{"formula": "NbSr", "sg": "P-3m1", "xc": "PET-OMat, harmonic, at constant volume, on a structure that the potential relaxed and DFT didn't", "harmonic heat capacity at 298 K by a learned potential [J/(mol K)]": 48.6}
{"formula": "B2CoO6Sr2", "sg": "C2/m", "xc": "a learned potential, harmonic, at constant volume, on a structure that the potential relaxed and DFT didn't", "harmonic heat capacity at 298 K by a learned potential [J/(mol K)]": 187}
{"formula": "BeCu2HgO5", "sg": "P2", "xc": "PET-OMat, harmonic, at constant volume, on a structure that the potential relaxed and DFT didn't", "harmonic heat capacity at 298 K by a learned potential [J/(mol K)]": 168.3}
{"formula": "CHf2O2", "sg": "P2_1/m", "xc": "PET-MAD, harmonic, at constant volume, on a structure that the potential relaxed and DFT didn't", "harmonic heat capacity at 298 K by a learned potential [J/(mol K)]": 94.5}
{"formula": "CuPdTe3", "sg": "P-3m1", "xc": "PET-MAD, harmonic, at constant volume, on a structure that the potential relaxed and DFT didn't", "harmonic heat capacity at 298 K by a learned potential [J/(mol K)]": 120.5}
{"formula": "KSrSc6Au8Ge8", "sg": "P3", "xc": "a learned potential, harmonic, at constant volume, without any electrons' part, on a structure that the potential relaxed and DFT didn't", "harmonic heat capacity at 298 K by a learned potential [J/(mol K)]": 571}
{"formula": "CrRuTe3", "sg": "Pmn2_1", "xc": "PET-OMat, harmonic, at constant volume, on a structure that the potential relaxed and DFT didn't", "harmonic heat capacity at 298 K by a learned potential [J/(mol K)]": 119.5}
{"formula": "Hf2N4V", "sg": "P6_3/mmc", "xc": "PET-OMat, harmonic, at constant volume, on a structure that the potential relaxed and DFT didn't", "harmonic heat capacity at 298 K by a learned potential [J/(mol K)]": 133.0}